Calculated properties

crystal; symmetry; case; functional; result
MgY₂Ni₄Sn₃; P4̄m2; with the lattice vectors of MgY₂Ni₄Ge₃; DFT-r2SCAN; "average nearest-neighbor distance ⟨dNN⟩ 2.506 Å; mean first-shell distance at the Sn site 2.395 Å"
ordered PbGe₀.₇₅Sn₀.₂₅; Cmm2; +3% biaxial strain parallel to (100), zero out-of-plane strain; DFT-r2SCAN; "average nearest-neighbor distance ⟨dNN⟩ 2.719 Å; shortest Sn nearest-neighbour distance 2.722 Å; first-shell Sn bond distance (max.) 2.967 Å"